Calculated properties

According to r²SCAN, Zr2NbC3 in Pnma has a bulk modulus of 257 GPa.

According to HSE, TiCr2ZnO6 in R3 has a theoretical band gap of 3.81 eV.

At the r²SCAN level, MnCoGa in P-3m1 shows a net spin moment of 0.00 μB/atom.

At the optB86b-vdW level, BiCu in P21/c shows a density ρ of 9.90 g/cm^3, a decomposition energy (negative if stable) of 78 meV atom⁻¹ and a density of states at the Fermi level of 0.24 per eV per atom.

At the r²SCAN with spin–orbit coupling level, Al2Cu3FeHf2 in P3m1 shows a μ_orb of Fe (spins ∥ c) of 0.033 Bohr magnetons and a Fe orbital moment for magnetization along the a axis of 0.033 Bohr magnetons.

According to r²SCAN, TiCrPt6 in P4/mmm has an average interband ε₂ between 800 and 2500 nm of 48.

According to r²SCAN, TaZr4N4 in I4/m has an average volume per atom of 12.9 Å³ per atom.

At the r²SCAN+U level, CrAsO4 in Pnma shows an elastic constant C11 of 264 GPa, an elastic constant C12 of 73.6 GPa, an elastic constant C13 of 90.2 GPa, an elastic constant C22 of 179 GPa, an elastic constant C23 of 47.5 GPa and an elastic constant C33 of 157 GPa.

At the r²SCAN level, Pd8Ca3Sr in R3m shows a Vzz at the Sr nucleus of 0.19 ×10²¹ V/m², an EFG asymmetry parameter η at the Sr site of 0.00, a Sr NQCC (absolute value) of 1.42 MHz and a highest pure quadrupole resonance frequency of strontium of 0.237 MHz.

At the r²SCAN level, Au3La2Sb in Fmmm (remark: metallic, and in good metals electrons carry most of the heat) shows a K/μ of 2.59, a longitudinal speed of sound of 3.36 km s⁻¹, a S-wave velocity VS of 1.70 km s⁻¹, a vm of 1.90 km s⁻¹, a ΘD of 193 K and a minimum lattice thermal conductivity κ_min of 0.44 W/(m·K).

According to HSE, a B_Si center in Ca3SiO in Pnma has an ε(0/-) − Ev of 0.15 eV and an Ec − ε(0/-) of 0.46 eV.

According to HSE, a V_As^× center (site 2 of 4) in In6NPAs4 in Pm (supercell size: 24 atoms) has a theoretical HOMO-LUMO gap of 0.000 eV.